DFT results

CuTiSe<sub>2</sub> [P-3m1] by DFT-PBE => energy of formation -0.70 eV/atom
ScZr<sub>2</sub>Po<sub>3</sub>Te<sub>3</sub> [P-31m] by r2SCAN+rVV10 => calculated band gap 0.00 eV
PdB2S4 [I4/m] by r2SCAN+rVV10 => calculated gap's slope with the logarithm of the volume 0.22 eV, gap's slope with pressure -4.3 meV per GPa, calculated least direct gap's slope with the logarithm of the volume -0.24 eV
LaO(O<sub>3</sub>) [Pcca] by hybrid DFT (HSE06) => calculated least direct gap 2.80 eV
Mg2Mn2Fe6As5 [P4] by DFT (r2SCAN) => density 6.30 g/cm³, cohesive energy 3.75 eV/atom, states at Fermi level 0.30 per eV per atom
Ca<sub>2</sub>MgCuSb<sub>4</sub> [P-4m2], wavelength: 633, thickness: 10 by PBEsol, from the optical spectrum => plasma energy of the free electrons 4.16 eV
K2AsBr5 [I4mm] by HSEsol => energy of formation -1.17 eV/atom
TiTa<sub>2</sub>B<sub>6</sub> [P6/mmm] by DFT-PBE => density 9.74 g/cm³, energy above competing phases 1 meV/atom, cohesive energy 7.37 eV/atom, states at Fermi level 0.25 per eV per atom
TlAsTe<sub>2</sub> [R-3m] by r2SCAN, of the electrons alone => birefringence 0.057, refractive index 5.829
Ti4Al2CN [P-3m1] by DFT-PBEsol => energy of formation -1.04 eV/atom
LiTl<sub>2</sub>TaS<sub>4</sub> [Ama2] by DFT-PBE => density 5.59 g/cm³, cohesive energy 4.09 eV/atom
RbKSe [P-62m] by r2SCAN+rVV10 => calculated band gap 2.05 eV
ThCr2Si2-type LaCo<sub>2</sub>P<sub>2</sub>, Cl<sub>P</sub> center, 25% Cl by DFT-PBEsol => density of states within about 0.4 eV of the Fermi level 0.822 states/eV per atom
hcp Re [P63/mmc], -1.2% biaxial strain in the (0001) plane by DFT-PBEsol (remark: without LO-TO splitting) => top optical phonon 123 cm-1
ordered Ge<sub>0.5</sub>Si<sub>0.5</sub>P [Cm], nanosheet, 3 layers by MACE-MPA-0+D3(BJ) (machine-learned potential) => cleavage energy 0.54 J/m2
Lu<sub>3</sub>Pd<sub>3</sub>Sb<sub>2</sub>As [P-62m] by a learned potential, quasi-harmonic to first order, on a structure that the potential relaxed and DFT didn't => mean linear thermal expansion at 300 K by a learned potential 14.3 10⁻⁶/K, mean linear thermal expansion from 300 to 1000 K by a learned potential 14.5 10⁻⁶/K, mean Grüneisen parameter at 300 K by a learned potential 2.33, thermal pressure coefficient at 300 K by a learned potential 4.68 MPa/K, thermal expansion along a at 300 K by a learned potential 15.0 10⁻⁶/K, thermal expansion along b at 300 K by a learned potential 15.0 10⁻⁶/K
ReSeS [F-43m] by DD-r2SCANH with spin-orbit coupling => excess of the least direct gap over the band gap by DD-r2SCANH 0.43 eV
SrS<sub>4</sub>O<sub>13</sub> [C2/c] by hybrid DFT (HSE06) => calculated least direct gap 6.99 eV
Nb2CS2 [R-3m] by r2SCAN+D3 => density 5.54 g/cm³, states at Fermi level 0.16 per eV per atom
ZrFe<sub>4</sub>As<sub>2</sub> [P4<sub>2</sub>/mnm] by DFT-PBEsol => largest atomic moment 1.45 μB, magnetisation 0.73 T, size of the spin polarisation at Fermi level 15 %, lead of parallel spins over the best other order 30 meV per magnetic atom
Mn<sub>4</sub>CuGa<sub>3</sub> [I4/mmm] by DFT (r2SCAN) => density 7.21 g/cm³, energy above competing phases 49 meV/atom, cohesive energy 3.33 eV/atom, states at Fermi level 0.83 per eV per atom
TiNb<sub>2</sub>N<sub>3</sub> [P-6m2] by DFT-PBEsol => phonon-limited resistivity at 300 K 33.9 μΩ cm
Cs<sub>2</sub>VSbO<sub>6</sub> [P2<sub>1</sub>/m], temperature: 300 by DFT (r2SCAN) => share of the heat-carrying phonons' scattering that is by four-phonon collisions at 300 K by the Boltzmann equation in r2SCAN 25 %, free path beyond which half of the heat is carried at 300 K by the Boltzmann equation in r2SCAN 3.5 nm
LiInAu<sub>2</sub>B<sub>4</sub>C<sub>4</sub> [P-3m1], 1 + 1 superlattice by rVV10 => energy of formation 0.19 eV/atom